Computed values

Q: What does DFT (r2SCAN) give for MgPd2Ag2 (C2/m)?
A: The unit cell volume is 161.8 Å³ and the number of formula units Z is 2.

Q: What does MACE-MPA-0 (machine-learned potential) give for hexagonal Al3Ir6Y2B (P-6m2)?
A: The unit-cell volume is 199.1 Å³ and the number of formula units Z is 1.

Q: What does DFT-LDA give for hexagonal xenon (Xe) (P63/mmc)?
A: The unit cell volume is 98.57 Å³ and the number of atoms in the cell is 2.

Task: estimate the r2SCAN+rVV10 result for monoclinic Fr4Sb2S5 (Cm).
Answer: unit-cell volume 822.6 Å³ and number of formula units Z 2

Q: What does DFT (r2SCAN) give for orthorhombic Ru2BaGe2 (Fddd)?
A: The volume of the unit cell is 865.2 Å³ and the number of formula units Z is 8.

Task: estimate the r2SCAN+rVV10 result for LaYTeO6 (P2/c).
Answer: unit cell volume (Z = 4) 487.8 Å³

Q: What does r2SCAN+rVV10 give for K3La2HoTe6 (C2/m)?
A: The cell volume (24 atoms) is 890.2 Å³.

Task: estimate the MACE-MPA-0+D3(BJ) (machine-learned potential) result for orthorhombic AgScSrTe3 (Cmcm).
Answer: cell volume (Z = 4) 665.4 Å³

Task: estimate the DFT (r2SCAN) result for monoclinic SnNa4O3 (Cc).
Answer: cell volume V (Z = 4) 527.0 Å³ and volume per atom 16.47 Å³

Task: estimate the SevenNet-0 (machine-learned potential) result for rhombohedral Gd3ZnO (R-3m).
Answer: unit cell volume (hexagonal axes, 15 atoms) 328.3 Å³

Q: What does DFT (PBEsol) give for tetragonal ordered Ga0.5Al0.5As (P-4m2)?
A: The unit cell volume (8 atoms) is 182.6 Å³.

Task: estimate the WC result for SnPbSe4O12 (P-1).
Answer: unit cell volume 286.8 Å³ and number of atoms in the cell 18

Q: What does DFT (PBEsol) give for rhombohedral GaIn6N7 (R3m)?
A: The volume of the conventional unit cell (hexagonal axes) is 627.0 Å³ and the number of atoms in the cell is 42.

Q: What does DFT (r2SCAN) give for wurtzite-stannite ZnAg2GeS4?
A: The volume of the conventional unit cell (Z = 2) is 343.4 Å³ and the volume per atom is 21.46 Å³.

Task: estimate the DFT (r2SCAN) result for cubic Sn3FeSe (Pm-3m).
Answer: unit cell volume (5 atoms) 116.5 Å³

Q: What does DFT (PBEsol) give for trigonal Sc3C2 (P-3m1)?
A: The volume of the unit cell is 80.37 Å³, the number of formula units Z is 1 and the volume per atom is 16.07 Å³.

Q: What does DFT (PBEsol) give for Al4As3Sb (P3m1)?
A: The cell volume is 194.7 Å³, the number of formula units Z is 1 and the volume per atom is 24.33 Å³.

Q: What does non-SCC DFTB (tight binding) give for cubic silica (SiO2) (P213)?
A: The cell volume (Z = 8) is 338.9 Å³.

Q: What does MACE-MPA-0 (machine-learned potential) give for Cd2SnGeP4 (Ama2)?
A: The unit cell volume is 811.2 Å³ and the number of formula units Z is 4.

Task: estimate the DFT (r2SCAN) result for Zr4Te3Se5 (Pm).
Answer: volume of the conventional unit cell 343.3 Å³, number of formula units Z 1 and volume per atom 28.61 Å³

Task: estimate the DFT (PBE) result for hexagonal ZnBa2S3 (P-6).
Answer: cell volume 218.3 Å³ and number of atoms in the cell 6

Q: What does PET-OMat-S (machine-learned potential) give for Mg3Hg2S4Te (Imm2)?
A: The cell volume is 528.7 Å³ and the number of atoms in the cell is 20.

Task: estimate the PET-MAD-S 1.6 (machine-learned potential) result for monoclinic FrBr2 (C2/m).
Answer: volume of the conventional unit cell (Z = 4) 522.6 Å³

Task: estimate the DFT (r2SCAN) result for Ti2WB2C2 (R-3m).
Answer: cell volume V (hexagonal axes, 21 atoms) 199.7 Å³

Q: What does DFT (r2SCAN) give for K3Sr2Ca2Bi3F20 (Amm2)?
A: The volume of the conventional unit cell (60 atoms) is 937.8 Å³.

Task: estimate the r2SCAN+rVV10 result for monoclinic ordered Hg0.5Cd0.5SnSe2 (C2/m).
Answer: unit-cell volume 398.2 Å³, number of atoms in the cell 16 and volume per atom 24.88 Å³

Q: What does r2SCAN+rVV10 give for rhombohedral InBiSe3 (R3m)?
A: The conventional cell volume (hexagonal axes) is 408.6 Å³ and the number of atoms in the cell is 15.

Task: estimate the DFT (r2SCAN) result for rhombohedral Tl2LiAs (R3m).
Answer: cell volume (hexagonal axes) 319.7 Å³, number of atoms in the cell 12 and volume per atom 26.64 Å³

Q: What does r2SCAN+rVV10 give for La3ZnCl3 (Pm-3m)?
A: The unit cell volume (Z = 1) is 208.1 Å³.

Q: What does DFT (r2SCAN) give for tetragonal ordered Hg0.5Zn0.25Cd0.25Te (I-42m)?
A: The unit cell volume is 536.9 Å³ and the number of atoms in the cell is 16.

Q: What does DFT (PBEsol) give for tetragonal Co3Fe4 (I4/mmm)?
A: The unit-cell volume is 153.7 Å³ and the number of formula units Z is 2.

Q: What does GFN1-xTB (tight binding) give for monoclinic Mo3TaSSe7 (Pm) (remark: doubtful: it relaxed to a cell whose proportions differ from the given one's by over 8%)?
A: The unit cell volume is 230.5 Å³ and the number of formula units Z is 1.